First-principles data

According to r2SCAN+U shifted to the HSE06 gap, MnB2S4O16 [P21/c] has a n(589 nm) at 47° from the a axis of 1.58, a refractive index for 589 nm light polarised parallel to the b-axis of 1.59 and an index of refraction at 589 nm for light polarized 18° from the c-axis of 1.61.